Calculations on YNiRuIrPdZn (Pm, #6) with r2SCAN yield a unit cell volume (Z = 1) of 99.00 Å³.

Calculations on BiGaO3 (P4mm, #99) with rev-vdW-DF2 yield a unit cell volume of 65.27 Å³, a number of formula units Z of 1 and a volume per atom of 13.05 Å³.

With r2SCAN+rVV10, we obtain for defect chalcopyrite ZnIn2Te4 a unit cell volume of 467.7 Å³, a number of atoms in the cell of 14 and a volume per atom of 33.41 Å³.

Calculations on Au3Ga2Bi2 (C2/m, #12) with r2SCAN yield a unit cell volume of 338.1 Å³ and a number of formula units Z of 2.

With PBE, we obtain for Zn3CdS2Se2 (Fmm2, #42) a unit cell volume of 742.0 Å³ and a number of formula units Z of 4.

With PET-OMat-S (machine-learned potential), we obtain for Cu2Au2In3Sn (Pmm2) a unit cell volume of 162.1 Å³ and a number of formula units Z of 1.

With r2SCAN, we obtain for Gd3ScO6 (Cmc21) a unit cell volume (Z = 4) of 562.4 Å³.

Calculations on PtPd2NiGe4 (Pm) with SOGGA yield a unit cell volume of 120.5 Å³, a number of atoms in the cell of 8 and a volume per atom of 15.07 Å³.

Calculations on GeSiO4 (P2_12_12, #18) with PET-OMat-S (machine-learned potential) yield a unit cell volume of 104.2 Å³, a number of formula units Z of 2 and a volume per atom of 8.686 Å³.

With MACE-MPA-0 (machine-learned potential), we obtain for UNCl (P4/nmm) a unit cell volume of 105.9 Å³ and a number of atoms in the cell of 6.

With r2SCAN, we obtain for PdTeSe (P3m1, #156) a unit cell volume (3 atoms) of 67.53 Å³ and a volume per atom of 22.51 Å³.

With r2SCAN, we obtain for AgHgVO4 (Pc, #7) a unit cell volume of 245.1 Å³, a number of atoms in the cell of 14 and a volume per atom of 17.51 Å³.